## PbZnVO4(OH) (space group Pnma)
r²SCAN results
E above hull: 0.0 meV/atom
atomization energy per atom: 4.75 eV atom⁻¹
density: 6.21 g/cm^3
energy of formation including the spin-orbit interaction: -1.877 eV atom⁻¹
lab value: density = 6.2 g/cm³ (descloizite, from specific gravity)

## Zr2Ir2Zn (space group No. 127)
r²SCAN results
electronic density of states near the Fermi level (within about 0.2 eV): 0.760 states/eV per atom

## Bi2WO6 (space group Pca21)
r²SCAN results
maximum Pockels coefficient r_max: 13.0 pm/V
max. electro-optic FOM (n³r): 174 pm/V
highest n³r normalized by the relative permittivity in the field direction: 4.74 pm/V

## Ca2MgAl (space group No. 123)
r²SCAN results
η of the EFG at Al: 0.00
Al NQCC (absolute value): 2.80 MHz
highest-frequency Al NQR line: 0.841 MHz